Computed values

compound  space group  theory  density of states at the Fermi level [per eV per atom]
La6Ge3N2  I4/mmm  r2SCAN  0.20